Calculated properties

Compound & Space group & Case & Method & Remark & Result \\
\hline
H8 N4 Rb1 Y1 & C2/c, no. 15 & - & HSE06 hybrid DFT & - & calculated least direct gap 4.11 eV; calculated band gap with spin-orbit coupling 4.07 eV \\
Cu2CaSiSe4 & I-42m & - & DFT (PBEsol) & - & elastic constant C13 53.21 GPa; elastic constant C33 49.18 GPa; elastic constant C44 10.08 GPa; Poisson's ratio (Hill average) 0.420; longitudinal speed of sound in a polycrystal 3.828 km/s; transverse speed of sound in a polycrystal 1.422 km/s \\
VMoO5 & P4/n & - & vdW-DF3-opt2 & in its own antiferromagnetic order & net magnetic moment 0.00 μB per atom \\
Ba3Pd2P3 & Cmcm & - & r²SCAN+rVV10 & - & colour CIELAB (L*) 63; colour CIELAB (a*) 1; colour CIELAB (b*) 0.00; colour CIELAB (C*) 1 \\
Ag2 Ba1 Y1 & P4/mmm, no. 123 & - & r2SCAN meta-GGA & - & elastic constant (C11) 60.4 GPa; elastic constant (C12) 34.0 GPa; elastic constant (C13) 28.7 GPa; elastic constant (C33) 71.8 GPa; elastic constant (C44) 14.5 GPa; elastic constant (C66) 25.2 GPa \\
Br9 Ca1 K3 Mn2 & P-3m1, no. 164 & - & r²SCAN+U+rVV10 shifted to the HSE06 gap & - & refractive index at long wavelengths 1.79; electronic permittivity 3.21; refractive index at 589 nm 1.83; birefringence at long wavelengths 0.001; birefringence at 589 nm 0.000; Abbe number 28 \\
Ga2 Te4 Zn1 & I-42m, no. 121 & - & PET-MAD-S 1.6 (machine-learned potential) & - & volume 30.5 Å³ per atom \\
P-3m1 BaMg2Bi2(10-11) on P-3m1 SrZn2P2(10-11) & - & - & r²SCAN+rVV10 & - & work of separation 0.668 J/m²; shortest distance across 2.62 Å; interface dipole 0.0892 eV \\
In1 S6 Y3 & R3, no. 146 & - & r²SCANh & - & calculated smallest direct gap 3.118 eV \\
amorphous silicon-nitrogen-hydrogen (40 at.% Si, 30 at.% N and 30 at.% H, mass density 2.287 g cm⁻³) & - & - & r²SCAN+rVV10 & a learned potential made the glass & Young's modulus 109.298 GPa; mean bond length 1.859 Å; formation energy -0.519 eV/atom; pressure 1.588 GPa \\
C42H22N8O2 & C2, no. 5 & - & r²SCAN+rVV10 & - & energy above hull 305 meV/atom; cohesive energy 5.58 eV/atom; density 1.40 g/cm³ \\
Bi6 Ca4 O13 & Amm2, no. 38 & holes & r²SCAN + spin-orbit coupling & - & Seebeck coefficient at 600 K (doping 1e+18 per cm³) 701 μV/K; Seebeck coefficient at 600 K (doping 1e+19 per cm³) 504 μV/K; Seebeck coefficient at 600 K (doping 1e+20 per cm³) 310 μV/K; Seebeck coefficient at 600 K (doping 1e+21 per cm³) 138 μV/K \\